Computed values

| Compound | Space group | Case | Theory | Result | experiment |
|---|---|---|---|---|---|
| Li-Ni-Al compound LiNiAl₅ | P4/mmm, No. 123 | - | isotropic Eliashberg theory in PBEsol | superconducting Tc within the isotropic approximation to Eliashberg theory 0.0 K | - |
| sphalerite-type CdTe | - | +1% biaxial strain in the (001) plane | DFT-PBEsol | density ρ 5.765 g cm⁻³; ⟨dNN⟩ 2.821 angstrom; shortest bond length from Cd to its first coordination sphere 2.821 angstrom; maximum first-shell Cd–neighbour separation r_max 2.821 angstrom; strain along the (001) plane normal -1.358 % | unstrained CdTe (F-43m): density = 5.86 g/cm³ (300 K) |